Computed values

Al1 Rh2 Sc1 [#225] / DFT (r2SCAN) / unit-cell volume (16 atoms): 236.5 Å³